Crystal; Symmetry; Functional; Energy of Mn⁴⁺'s ²E line from r2SCAN+U [eV]
pyrochlore La2Ti2O7; Fd-3m; r²SCAN+U, scaled to measurement; 1.91